TlTaSe3 [Pnma] was studied in r2SCAN+rVV10, where its cell volume V (Z = 4) equals 513.8 Å³.
SnPo [Fm-3m] was studied in r2SCAN+rVV10, where its volume of the conventional unit cell equals 271.3 Å³, its number of formula units Z equals 4 and its volume per atom equals 33.91 Å³.
Within PBE, ordered Al₀.₈Ga₀.₂P [Cm] is found to have a unit cell volume of 417.7 Å³ and a number of atoms in the cell of 20.
PdSi2Se5 [Cm] was studied in optB86b-vdW, where its cell volume equals 404.6 Å³ and its number of atoms in the cell equals 16.
BaCaMgTe₃ [Cmcm] was studied in r2SCAN+rVV10, where its unit cell volume equals 818.6 Å³ and its number of atoms in the cell equals 24.
CdBe₂Se₃ [Cc] was studied in r²SCAN, where its cell volume V (24 atoms) equals 492.0 Å³.
Li₂AgAs [F4̄3m] was studied in HSE06, where its unit cell volume (16 atoms) equals 248.8 Å³ and its volume per atom equals 15.55 Å³.
CeRh₂B₂C [I4/mmm] was studied in PBE, where its unit cell volume (12 atoms) equals 151.2 Å³ and its volume per atom equals 12.60 Å³.
příbramite (CuSbSe₂) [Pnma] was studied in r2SCAN+D4, where its conventional cell volume (16 atoms) equals 377.0 Å³ and its volume per atom equals 23.56 Å³.
Mg₂RhB₆ [Pbam] was studied in r²SCAN, where its volume of the conventional unit cell equals 335.5 Å³ and its number of atoms in the cell equals 36.
Within PBEsol, ScSe [Cmcm] is found to have a cell volume V of 315.6 Å³ and a number of atoms in the cell of 16.
BeAs₂ [I4₁/amd] was studied in r²SCAN, where its cell volume V (Z = 4) equals 226.1 Å³ and its volume per atom equals 18.84 Å³.
ZnBi₂O₆ [Pnnm] was studied in PBEsol, where its conventional cell volume (Z = 2) equals 243.5 Å³.
Within r²SCAN, B1 CeN is found to have a volume of the conventional unit cell of 131.1 Å³, a number of formula units Z of 4 and a volume per atom of 16.39 Å³.
Re₂Pd₂Ag [P3̄m1] was studied in r²SCAN, where its volume of the conventional unit cell (Z = 2) equals 151.9 Å³.
NbW2Rh3Al6 [Cmmm] was studied in PET-OMat-S (machine-learned potential), where its volume of the unit cell equals 354.7 Å³ and its number of formula units Z equals 2.